Calculated properties

ordered Mg0.5Cd0.5Te (space group P-4m2), F at the Te position (F_Te) | r2SCAN+rVV10 with HSE06 band edges | charge-state transition level (-/+) referenced to the VBM: 1.50 eV | charge-state transition level (-/+) under the CBM: 0.86 eV
Si2N2O (space group Cmc21), P on Si's site next to interstitial H | PBE0 (remark: P_Si–H_i(+2) is lower with its parts further apart) | charge-state transition level (0/2+) referenced to the VBM: 3.00 eV
double perovskite Ba2YSbO6 (space group Fm-3m), Zr on Y's site | DD-RSH-CAM | charge-state transition level (-/+) referenced to the VBM: 5.53 eV | charge-state transition level (-/+) under the CBM: 1.62 eV
GaBa2GeN (space group P21/m), Er at the Ba position (Er_Ba), 2e (0.2, 0.25, 0.96) | HSE06 (remark: 4f levels left out) | charge-state transition level (0/+) referenced to the VBM: 0.38 eV | charge-state transition level (0/+) under the CBM: 0.00 eV
calcium ferrite-type Al2MgO4, Al-on-Mg antisite defect (Al_Mg) | HSE06 | charge-state transition level (0/+) referenced to the VBM: 5.73 eV | charge-state transition level (0/+) under the CBM: 1.40 eV | charge-state transition level (-/0) referenced to the VBM: 6.04 eV | charge-state transition level (-/0) under the CBM: 1.09 eV
β-NaFeO2-type InLiSe2, Mg at the In position (Mg_In) | HSE06 | charge-state transition level (-/+) referenced to the VBM: 0.60 eV | charge-state transition level (-/+) under the CBM: 2.05 eV
HfZrO4 (space group Pc), Al on Hf's site next to Ta on Hf's site, an ordered alloy | r2SCAN (remark: the host may rearrange around Al_Hf–Ta_Hf(+2)) | charge-state transition level (+/2+) referenced to the VBM: -0.22 eV
DyAl3C3 (space group P63/mmc), C vacancy, site 4f at 1/3 2/3 0.09 | DD-RSH-CAM (remark: further charges may be stable; By its imaginary polar vibration the perfect crystal would distort at 0 K, and these numbers are for the undistorted form; 4f levels left out) | charge-state transition level (+/2+) referenced to the VBM: 0.40 eV | charge-state transition level (+/2+) under the CBM: 0.00 eV | charge-state transition level (0/+) referenced to the VBM: 0.40 eV | charge-state transition level (0/+) under the CBM: 0.00 eV
baddeleyite-type HfO2, Sr–W defect pair (Sr_Hf–W_Hf) | HSE06 | charge-state transition level (-/0) referenced to the VBM: 3.34 eV | charge-state transition level (-/0) under the CBM: 2.35 eV | charge-state transition level (2-/-) referenced to the VBM: 4.00 eV | charge-state transition level (2-/-) under the CBM: 1.69 eV | charge-state transition level (3-/2-) referenced to the VBM: 5.54 eV | charge-state transition level (3-/2-) under the CBM: 0.15 eV
α-BeI2 (space group Ibam), I vacancy | HSE06 | charge-state transition level (0/+) referenced to the VBM: 2.52 eV | charge-state transition level (0/+) under the CBM: 2.25 eV | charge-state transition level (-/0) referenced to the VBM: 3.37 eV | charge-state transition level (-/0) under the CBM: 1.41 eV
ordered Hf0.5Ti0.5O2 (space group P-1), N at the O position (N_O), on the 2i (0.22, 0.08, 0.88) site | r2SCAN with HSE06 band edges (remark: further charges may be stable) | charge-state transition level (+/3+) referenced to the VBM: 1.63 eV | charge-state transition level (+/3+) under the CBM: 3.28 eV | charge-state transition level (0/+) referenced to the VBM: 1.68 eV | charge-state transition level (0/+) under the CBM: 3.23 eV | charge-state transition level (-/0) referenced to the VBM: 2.17 eV | charge-state transition level (-/0) under the CBM: 2.75 eV
YAM (Al2Y4O9), Y-site vacancy (V_Y), 4e (0.34, 0.13, 0.94) | r2SCAN with HSE06 band edges (remark: further charges may be stable) | charge-state transition level (+/2+) referenced to the VBM: 1.11 eV | charge-state transition level (+/2+) under the CBM: 4.93 eV | charge-state transition level (3-/2-) referenced to the VBM: 2.16 eV | charge-state transition level (3-/2-) under the CBM: 3.87 eV
MgSnP2 (space group I-42d), Mg vacancy | r2SCAN with HSE06 band edges (remark: further charges may be stable) | charge-state transition level (0/+) referenced to the VBM: 0.87 eV | charge-state transition level (0/+) under the CBM: 1.23 eV | charge-state transition level (2-/0) referenced to the VBM: 0.99 eV | charge-state transition level (2-/0) under the CBM: 1.11 eV
Cu2Al2TeS3 (space group C2), Cu vacancy | r2SCAN with HSE06 band edges | charge-state transition level (-/0) referenced to the VBM: 0.11 eV | charge-state transition level (-/0) under the CBM: 2.27 eV
Ca3(BO3)2 (space group R-3c), interstitial Ca | r2SCAN with HSE06 band edges (remark: further charges may be stable) | charge-state transition level (0/2+) referenced to the VBM: 5.02 eV | charge-state transition level (0/2+) under the CBM: 1.73 eV
MoSr3O6 (space group P21/c), Pm at the Sr position (Pm_Sr), 2a (0, 0, 0) | r2SCAN with HSE06 band edges (remark: further charges may be stable; 4f levels left out) | charge-state transition level (0/+) referenced to the VBM: 3.05 eV | charge-state transition level (0/+) under the CBM: 0.65 eV
TeOF2 (space group P21), O-on-F antisite defect (O_F), 2a (0.3, 0.08, 0.17) | r2SCAN+rVV10 with HSE06 band edges | charge-state transition level (-/+) referenced to the VBM: 2.17 eV | charge-state transition level (-/+) under the CBM: 3.52 eV
MgO (space group Fm-3m), Al–B defect pair (Al_Mg–B_Mg) | r2SCAN (remark: Al_Mg–B_Mg(-1) has rearranged away from the named sites; Al_Mg–B_Mg(-3) can rearrange into a lower defect; Al_Mg–B_Mg(-3) has rearranged away from the named sites; the host may rearrange around Al_Mg–B_Mg(-3); some electrons of Al_Mg–B_Mg(-3) may be the host's own; Al_Mg–B_Mg can rearrange into a lower defect) | charge-state transition level (3-/-) referenced to the VBM: 5.60 eV
CaAl2Si2-type BaMg2As2 (space group P-3m1), Ba vacancy | r2SCAN+rVV10 with HSE06 band edges (remark: further charges may be stable) | charge-state transition level (2-/-) referenced to the VBM: 0.51 eV | charge-state transition level (2-/-) under the CBM: 1.16 eV
Ag2W2O7 (space group P-1), N on O's site, site 2i at 0.11 0.14 1.0 | HSE06 | charge-state transition level (-/0) referenced to the VBM: 0.74 eV | charge-state transition level (-/0) under the CBM: 2.12 eV
W2CuBiO8 (space group P-1), N at the O position (N_O), on the 2i (0.46, 0.3, 0.52) site | HSE06 (remark: further charges may be stable) | charge-state transition level (-/0) referenced to the VBM: 0.59 eV | charge-state transition level (-/0) under the CBM: 1.76 eV
ScYO3 (space group Ibca), O self-interstitial (O_i) | HSE06 (remark: further charges may be stable) | charge-state transition level (2-/0) referenced to the VBM: 2.24 eV | charge-state transition level (2-/0) under the CBM: 3.39 eV
YAG (Al5Y3O12) (space group Ia-3d), W at the Y position (W_Y) | HSE06 | charge-state transition level (-/0) referenced to the VBM: 5.87 eV | charge-state transition level (-/0) under the CBM: 0.43 eV
BeNa2B2O5 (space group C2/c), Ce at the Na position (Ce_Na) | HSE06 (remark: further charges may be stable) | charge-state transition level (2+/3+) referenced to the VBM: 0.07 eV | charge-state transition level (2+/3+) under the CBM: 6.69 eV | charge-state transition level (+/2+) referenced to the VBM: 4.74 eV | charge-state transition level (+/2+) under the CBM: 2.02 eV | charge-state transition level (0/+) referenced to the VBM: 4.83 eV | charge-state transition level (0/+) under the CBM: 1.93 eV
Rb3PdH5 (space group P4/mbm), interstitial H | r2SCAN with HSE06 band edges | charge-state transition level (0/+) referenced to the VBM: 2.29 eV | charge-state transition level (0/+) under the CBM: 1.51 eV | charge-state transition level (-/0) referenced to the VBM: 2.42 eV | charge-state transition level (-/0) under the CBM: 1.38 eV
BeCdS2 (space group Pna21), H in an interstitial position (H_i) | HSE06 | charge-state transition level (-/+) referenced to the VBM: 2.25 eV | charge-state transition level (-/+) under the CBM: 1.34 eV
TiZrCa2Si2O10 (space group P-1), Nb at the Zr position (Nb_Zr) | r2SCAN with HSE06 band edges (remark: further charges may be stable) | charge-state transition level (0/+) referenced to the VBM: 4.12 eV
PNF2 (space group Cmc21), F-on-N antisite defect (F_N) | HSE06 | charge-state transition level (0/+) referenced to the VBM: 1.47 eV | charge-state transition level (0/+) under the CBM: 6.19 eV
orthorhombic GaScSr2O5, Sc-site vacancy (V_Sc) | HSE06 | charge-state transition level (3-/-) referenced to the VBM: 1.51 eV | charge-state transition level (3-/-) under the CBM: 3.00 eV
Nb2Ba4O9 (space group P63/m), Tm at the Ba position (Tm_Ba), 4f (1/3, 2/3, z) with z = 0.14 | r2SCAN with HSE06 band edges (remark: 4f levels left out) | charge-state transition level (0/+) referenced to the VBM: 4.00 eV | charge-state transition level (0/+) under the CBM: 1.16 eV
Zn2Ge2As3P (space group C2), O on As's site, site 2a at 0 0.74 0 | r2SCAN with HSE06 band edges (remark: further charges may be stable) | charge-state transition level (-/+) referenced to the VBM: 0.57 eV | charge-state transition level (-/+) under the CBM: 0.78 eV
stibnite Sb2S3 (space group Pnma), S on Sb's site, site 4c at 0.03 0.25 0.17 | HSE06 | charge-state transition level (-/+) referenced to the VBM: 0.63 eV | charge-state transition level (-/+) under the CBM: 1.20 eV